Calculated properties

Task: estimate the r2SCAN+rVV10 result for rhombohedral K7US6 (space group R3).
Answer: cell volume V (hexagonal axes) 1276 Å³ and number of atoms in the cell 42

Q: What does PBEsol give for tetragonal Rb2SrCdAs2 (space group P-4m2)?
A: The cell volume V is 195.1 Å³ and the number of atoms in the cell is 6.

Task: estimate the LDA result for Sc3Ni2Zn (space group P4/mmm).
Answer: cell volume 93.34 Å³, number of formula units Z 1 and volume per atom 15.56 Å³

Q: What does TM give for hexagonal ScTe (scandium monotelluride) (space group P6_3/mmc)?
A: The volume of the conventional unit cell (8 atoms) is 197.7 Å³.

Q: What does PET-MAD-S 1.6 (machine-learned potential) give for rhombohedral Pd4Al3Ga (space group R3)?
A: The volume of the conventional unit cell (hexagonal axes) is 347.7 Å³ and the number of atoms in the cell is 24.

Task: estimate the PET-OMat-S (machine-learned potential) result for cubic AcSCl (space group F-43m).
Answer: conventional cell volume 351.8 Å³ and number of atoms in the cell 12

Q: What does GFN1-xTB (tight binding) give for 4H-germanium?
A: The cell volume (8 atoms) is 194.9 Å³ and the volume per atom is 24.36 Å³.

Task: estimate the r2SCAN result for tetragonal SrMgPdGe2 (space group I-4m2).
Answer: volume of the conventional unit cell (Z = 2) 208.0 Å³ and volume per atom 20.80 Å³

Q: What does r2SCAN give for hexagonal GdScO3 (gadolinium scandate) (space group P6_3cm)?
A: The unit cell volume is 412.8 Å³ and the number of formula units Z is 6.

Q: What does r2SCAN0 give for monoclinic LiBeF3 (lithium trifluoroberyllate) (space group C2/c)?
A: The unit-cell volume is 372.0 Å³ and the number of atoms in the cell is 40.

Task: estimate the PET-OMat-S (machine-learned potential) result for Na3Pb2 (space group C2/m).
Answer: unit cell volume (10 atoms) 316.6 Å³

Q: What does r2SCAN give for hexagonal TiIrGe (space group P-6m2)?
A: The unit cell volume is 44.89 Å³, the number of atoms in the cell is 3 and the volume per atom is 14.96 Å³.

Q: What does r2SCAN give for In4AlN5 (space group Cc)?
A: The unit-cell volume is 575.2 Å³, the number of formula units Z is 4 and the volume per atom is 14.38 Å³.

Task: estimate the r2SCAN+U result for triclinic Cr4Ti5GeO18 (space group P-1).
Answer: volume of the unit cell (28 atoms) 285.0 Å³ and volume per atom 10.18 Å³

Task: estimate the r2SCAN result for hexagonal Cu3Al (space group P6_3/mmc).
Answer: conventional cell volume (Z = 2) 96.40 Å³

Q: What does HSE06 give for triclinic Li5HF6 (space group P1)?
A: The cell volume V is 101.5 Å³ and the number of formula units Z is 1.